At the r2SCAN+rVV10 level, As₂Mg₂Se₂Sr₃ [#166] shows an elastic shear modulus of 36 GPa and a Young's modulus of 86 GPa.
At the DFT-r2SCAN level, CCoRh₂Sc [#123] shows a Bader partial charge averaged over Sc sites of 1.65 e, a Bader partial charge averaged over Co sites of 0.13 e, a Bader partial charge averaged over Rh sites of -0.43 e and a Bader partial charge averaged over C sites of -0.93 e.
At the r2SCAN with HSE06 band edges level, the amorphous Al₂O₃/largely disordered AuCa interface, with 2 O/nm² at the interface (remark: a learned potential made the glass; doubtful) shows a hole Schottky barrier of 4.931 eV.
According to DFT (LDA), LaZn [#221] has a C44 of 40.82 GPa, a Poisson's ratio νH in the Hill approximation of 0.299, a polycrystalline longitudinal elastic wave velocity vl of 3.659 km s⁻¹, a polycrystalline transverse sound velocity of 1.960 km s⁻¹ and a ΘD (elastic) of 225.3 K.
At the r2SCAN+SOC level, holes in the valence band of AsLaPd [#194] (remark: The undoped crystal's own electrons and holes change the coefficient by 10 μV/K or more up to 10²⁰ per cm³ at 300 K, up to 10²⁰ at 600 K and up to 10²⁰ at 900 K, and the second set's often at heavier doping and lower temperature too. Those values, of which some even have their sign reversed, hang on the overlap, and on giving electrons and holes the same relaxation time. r2SCAN can close a real gap. HSE06 gives these bands no gap) shows a Seebeck coefficient at 600 K and a carrier concentration of 1e+18 cm⁻³ of -1 μV/K, a Seebeck coefficient at 600 K and a carrier concentration of 1e+20 cm⁻³ of 12 μV/K and a Seebeck coefficient at 600 K and a carrier concentration of 1e+21 cm⁻³ of 29 μV/K.
According to DFT-r2SCAN, Ba₂Ge₂MgO₇ [#113] has a bulk modulus B0 of 81 GPa.
According to r2SCAN+rVV10, for the best-conducting or the mean polarisation, Ag₈Nb₃O₁₃Sr₃Ti [#5] (wavelength: 633, thickness: 10) (remark: above a zero of ε1 at 0.60 eV that is too damped to count) has a lowest plasmon energy (best-conducting or mean polarization) of 2.21 eV.
At the DFT-r2SCAN level, the FLa₅N₄ (011) surface [#71] (a half-occupied layer of F termination above La) shows a work function Φ of 1.99 eV.